Computed values

Crystal, Space group, System, Method, ⟨δ⟩ relative to Ir metal [mm/s]
ZrTaIr₂, "Amm2, orthorhombic", 193Ir Mössbauer parameters, r²SCAN, 1.60
CrFeIr6, P4/mmm, 193Ir Mössbauer spectrum, r²SCAN, 0.51
RhIr₃, "I4/mmm, tetragonal", 193Ir Mössbauer parameters, r²SCAN, 0.24